DFT results

compound & space group & system & theory & remark & zero phonon line (electron capture at charge +1) [eV] & emission width at 300 K (electron capture at charge +1) [eV] \\
\hline
α-SnSe & Pnma & interstitial Sn & r²SCAN+rVV10 with HSE06 band edges & further charges may be stable & 0.74 & 0.30 \\